Calculated properties

At the PET-OMat-S (machine-learned potential) level, potassium iron chloride (K3Fe2Cl7) (I4/mmm) shows a volume of the conventional unit cell (24 atoms) of 624.4 Å³.
At the r2SCAN level, Ba2MgF6 (I4/mmm) shows a volume of the conventional unit cell (18 atoms) of 266.5 Å³.